optPBE-vdW gives Al5Co4Mo (#123) a unit cell volume of 123.8 Å³ and a number of formula units Z of 1.
PET-OMat-S (machine-learned potential) predicts that Zn2As3I (#15) has a volume of the unit cell (24 atoms) of 585.7 Å³.
PET-OMat-S (machine-learned potential) gives NbZrBSi (#160) a unit cell volume (hexagonal axes) of 188.7 Å³, a number of atoms in the cell of 12 and a volume per atom of 15.72 Å³.
r2SCAN meta-GGA gives Hf4ScN5 (#87) a volume of the conventional unit cell of 230.2 Å³ and a number of atoms in the cell of 20.